formula; symmetry; functional; total spin moment [μB per formula unit]
Ba9 La2 S12; #12; r2SCAN+rVV10; 0.00